Computed values

ordered ScTe$_{0.5}$Se$_{0.5}$ (P-6m2) was studied in RPA@r2SCAN, where its energy relative to the P63/mmc structure equals 74.69 meV/atom. Within r2SCAN, W$_{2}$LaRbO$_{8}$ (C2/m) is found to have an energy of formation of -2.8 eV/atom.